First-principles data

r²SCAN run on orthorhombic Br4 Cs3 Rb1 (Cmmm), uniaxial strain ∥ [001]: +2% finished: d_max from Cs to its first coordination shell = 3.693 Å, mean ε_trans = -0.733 %